compound  symmetry  case  method  result
orthorhombic Al₃AsGaSb₃  Amm2, orthorhombic  -  N12  θ_D from elastic constants 294.1 K
Nd5Bi3  P63/mcm  -  r²SCAN+rVV10  Fermi-level density of states 0.81 per eV per atom
trigonal CeGe₂Ni₂Sc  P-3m1, trigonal  -  r2SCAN meta-GGA  5d orbital population per Ce atom (occupied states) 2.2; occupied Ce 5d band center relative to the Fermi level -2.30 eV; 4f orbital population per Ce atom (occupied states) 1.1; occupied Ce 4f band center relative to the Fermi level -0.34 eV; 3d orbital population per Sc atom (occupied states) 1.9; occupied Sc 3d band center relative to the Fermi level -2.37 eV
cubic ZrB₁₂(100) deposited on trigonal Ge₂Sb₂Te₅(0001)  -  -  r²SCAN+rVV10  shortest nearest-neighbor distance across the interface 2.27 Å; interfacial dipole shift -0.309 eV
MgHgGe2P4  I-4  (001) surface  r2SCAN meta-GGA  surface energy 0.82 J m⁻²
rhombohedral I₆Li₂RbSb  R-3, rhombohedral  -  r²SCAN+rVV10  convex hull distance ΔE_hull 33 meV/atom; cohesive energy 2.58 eV/atom; mass per unit volume 3.95 g/cm^3; spin-orbit-corrected formation energy per atom -1.002 eV/atom
hexagonal As₂CuPtSr₂  P-6m2, hexagonal  -  DFT (PBEsol)  lowest zone-center optical phonon frequency (negative if imaginary) 53.51 cm-1; c-axis ρ_e-ph at 300 K 1271 uOhm cm; λ 0.559
orthorhombic GdRbSe₃Zn  Cmcm, orthorhombic  -  r²SCAN+rVV10  m_e* along a 2.8 m0; electron m* (∥ c) 4.5 m0; electron mass parallel to the b-axis 12 m0